compound & space group & case & theory & result \\
\hline
Cu₃Se₂ & R32, no. 155 & (0001) in-plane biaxial strain of +1.2% & DFT (LDA) & density of electronic states g(E) within roughly 0.2 eV on either side of the Fermi level 0.801 states/eV per atom \\
Sn₃S₂Te₄ & P3m1, no. 156 & +4.5% uniaxial strain parallel to [11-20] & HSE06+D3(BJ) & density of electronic states g(E) within roughly 0.2 eV on either side of the Fermi level 0.306 states/eV per atom \\
(100) W₅Ag₃ surface & Immm, no. 71 & 8.3 Å thick layer & r²SCAN+SOC & density of electronic states g(E) within roughly 0.2 eV on either side of the Fermi level 0.751 states/eV per atom \\
HfTiS₂Se₂ & P-3m1, no. 164 & (0001) in-plane biaxial strain of +1% & DFT (LDA) & density of electronic states g(E) within roughly 0.2 eV on either side of the Fermi level 0.252 states/eV per atom \\
BaHgSi & P6₃/mmc, no. 194 & - & HSE12 & density of electronic states g(E) within roughly 0.2 eV on either side of the Fermi level 0.122 states/eV per atom \\
Ti₃STe₅ & P3m1, no. 156 & (0001) in-plane biaxial strain of +1% & rev-vdW-DF2 & density of electronic states g(E) within roughly 0.2 eV on either side of the Fermi level 0.521 states/eV per atom; total energy per atom referenced to zero strain 1.344 meV per atom; avg. in-plane stress (+ = tension) 0.925 GPa \\
ScMo₅ & C2/m, no. 12 & under 12 GPa pressure & DFT-r2SCAN & density of electronic states g(E) within roughly 0.2 eV on either side of the Fermi level 0.617 states/eV per atom \\
TiWNiAl₅ & P2, no. 3 & uniaxial ε_[010] = +3%, ε_⊥ = 0 & rSCAN & density of electronic states g(E) within roughly 0.2 eV on either side of the Fermi level 0.600 states/eV per atom \\
(100) HfPd₂Cu surface & I4/mmm, no. 139 & 5.9 Å thick layer & DFT-HSE06 & density of electronic states g(E) within roughly 0.2 eV on either side of the Fermi level 0.732 states/eV per atom \\
Sr₄Au₃Sb & I4/mmm, no. 139 & (001) in-plane biaxial strain of +2% & mTASK & density of electronic states g(E) within roughly 0.2 eV on either side of the Fermi level 0.427 states/eV per atom \\
V6CrGe & Pm-3 & - & MS1 & density of electronic states g(E) within roughly 0.2 eV on either side of the Fermi level 0.793 states/eV per atom \\
Rh₂CuInB & P4/mmm, no. 123 & - & DFT (LDA) & density of electronic states g(E) within roughly 0.2 eV on either side of the Fermi level 0.264 states/eV per atom \\
Y6C2N & C2/m & -1.5% biaxial strain in the (010) plane & DFT-PBEsol & density of electronic states g(E) within roughly 0.2 eV on either side of the Fermi level 0.895 states/eV per atom; total energy per atom referenced to zero strain 4.389 meV per atom; avg. in-plane stress (+ = tension) -2.245 GPa \\
MgPd₅Al₄ & P4/mmm, no. 123 & - & HISS & density of electronic states g(E) within roughly 0.2 eV on either side of the Fermi level 0.281 states/eV per atom \\
RuNiSi & P4/nmm & on the lattice of PtNiSi & DFT-PBEsol & density of electronic states g(E) within roughly 0.2 eV on either side of the Fermi level 1.136 states/eV per atom; spin polarization near the Fermi level -21.09 %; modulus of rigidity (Hill average) 43.78 GPa; Young's modulus (Voigt–Reuss–Hill average) 122.3 GPa; c11 211.6 GPa; c12 204.6 GPa \\
V₆Pd₂CuAu & Amm2, no. 38 & -2% uniaxial strain parallel to [001] & optB86b-vdW & density of electronic states g(E) within roughly 0.2 eV on either side of the Fermi level 0.879 states/eV per atom \\